[r²SCAN] SrCaPd4In2 in P-6m2: average Sr Bader charge = 1.39 e, average Ca Bader charge = 1.40 e, average Pd Bader charge = -0.85 e, average In Bader charge = 0.30 e
[r²SCAN] Ca3Ga3NbSi2O14 in P321: average Ca Bader charge = 1.66 e, average Ga Bader charge = 1.99 e, average Nb Bader charge = 2.90 e, average Si Bader charge = 3.30 e, average O Bader charge = -1.46 e